Calculated properties

compound, symmetry, case, theory, remark, formation energy [eV per atom]
aluminum hafnium nitride (Al2Hf5N3), "R-3m, rhombohedral", -, DFT-r2SCAN, -, -1.31
ordered Sn0.5Ge0.5S2, "P2221, orthorhombic", 2/2 superlattice, MACE-MPA-0 (machine-learned potential), -, -0.32
Sn3Cl4Br2, "P-3m1, trigonal", -, DFT (LDA), doubtful: it includes the strain energy of another functional's geometry, -1.08
Cu4SBr3, Pmn21, -, DFT-r2SCAN, -, -0.34